When orthorhombic NiO5Pd4 in Ama2, orthorhombic is calculated with r2SCAN+U, the volume of the unit cell is 486.4 Å³ and the number of formula units Z is 4.
We ran r²SCAN on Th3Al2 in P4/mbm and found that its volume of the unit cell is 275.2 Å³, its number of atoms in the cell is 10 and its volume per atom is 27.52 Å³.
When α-tungstic oxide in P4/ncc, tetragonal is calculated with PBE, the volume of the unit cell is 227.3 Å³ and the number of atoms in the cell is 16.
When tetragonal BiCo2Sc5 in P4/mmm, tetragonal is calculated with r²SCAN, the volume of the unit cell (8 atoms) is 159.8 Å³.
We ran HSE06 on tetragonal NNi2PtZn in P4/mmm, tetragonal and found that its volume of the unit cell (Z = 1) is 56.60 Å³.
When hexagonal Sn6V6Y in P6/mmm, hexagonal is calculated with r²SCAN, the volume of the unit cell (Z = 1) is 239.5 Å³.
We ran LDA on HgZnSSe in P3m1 and found that its volume of the unit cell is 91.48 Å³, its number of formula units Z is 1 and its volume per atom is 22.87 Å³.
We ran MACE-MPA-0 (machine-learned potential) on monoclinic Ag2CdSe4Si in C2, monoclinic and found that its volume of the unit cell (16 atoms) is 426.3 Å³.
When orthorhombic Fe3Ge5Y2 in Ibam, orthorhombic is calculated with PBE, the volume of the unit cell (40 atoms) is 658.8 Å³.
When tetragonal AgCuHgSnTe4 in I-4, tetragonal is calculated with BEEF-vdW, the volume of the unit cell is 546.1 Å³ and the number of atoms in the cell is 16.
We ran r²SCAN on Sc2CuInO5 in P3m1 and found that its volume of the unit cell is 112.3 Å³ and its number of atoms in the cell is 9.
When monoclinic CeKPb2Se4 in P2/m, monoclinic is calculated with r2SCAN+rVV10, the volume of the unit cell is 236.7 Å³ and the number of formula units Z is 1.
When monoclinic Fe4NiPd2Pt in C2/m, monoclinic is calculated with MACE-MPA-0 (machine-learned potential), the volume of the unit cell (16 atoms) is 215.1 Å³.
We ran r²SCAN on orthorhombic BCr4 in Cmcm, orthorhombic and found that its volume of the unit cell (20 atoms) is 224.2 Å³.
We ran r²SCAN on GeSi in R-3m and found that its volume of the unit cell (hexagonal axes, 12 atoms) is 257.0 Å³ and its volume per atom is 21.42 Å³.
When rhombohedral Hf3La4O12 in R-3, rhombohedral is calculated with MACE-MPA-0 (machine-learned potential), the volume of the unit cell (hexagonal axes, 57 atoms) is 785.5 Å³ and the volume per atom is 13.78 Å³.